{"formula": "TiMn2Te6", "sg": "C2/m, #12", "xc": "TM", "total moment μ_tot [μB per formula unit]": 5.11}